Computed values

ZrTa3Si4Te4 in I4mm, +2.4% biaxial strain in (001), no Poisson relaxation by r2SCAN+D3(BJ) (remark: without LO-TO splitting) -> top optical phonon 391 cm⁻¹
Nb2CrCo3 in R-3m by r²SCAN -> log moment slope with log volume 3.95, hydrostatic bulk modulus 167 GPa
YMn2O6 in P-31m by GGA-PBEsol -> refractive index at 193 nm 1.439
RuZnSi4 in I4/mcm by r²SCAN -> mean Bader basin volume (Ru) 16.7 Å³, mean Bader basin volume (Zn) 11.5 Å³, mean Bader basin volume (Si) 14.6 Å³
Mg2YSi2 in P4/mmm by WC -> lowest optical phonon at the zone centre (negative if imaginary) 146.0 cm⁻¹
Ca2AlRhO5 in Cmc21 by r²SCAN -> elastic constant (C44) 62.7 GPa, elastic constant (C55) 51.4 GPa, elastic constant (C66) 70.2 GPa
Bi2ZnFe2O7 in P21 by r2SCAN+rVV10 -> net moment 0.0 μB per atom
LaCo2B2 in I4/mmm by r²SCAN -> states at the Fermi level 0.40 per eV per atom
tetragonal BaCu2S2 by an optimally tuned hybrid (PBE-based, with a spin-orbit correction) -> computed excess of the least direct gap over the band gap, by the optimally tuned hybrid 0.00 eV
CaAg2Ge2 in I4/mmm by r²SCAN -> compliances at 0 K (S11 + S12) 9.95 1/TPa, compliances at 0 K (S13) -4.45 1/TPa, compliances at 0 K (S33) 11.9 1/TPa
Zr4CoRh in I422 by r²SCAN (remark: metallic, and in good metals electrons carry most of the heat) -> bulk over shear modulus 4.46, longitudinal sound speed 4.51 km/s, transverse sound speed 1.87 km/s, mean sound speed 2.12 km/s, Debye temperature 235 K, minimum lattice thermal conductivity 0.64 W/(m K)
In6SnBi2 in Amm2 by r2SCAN+rVV10 -> states at Fermi level with spin-orbit coupling 0.43 per eV per atom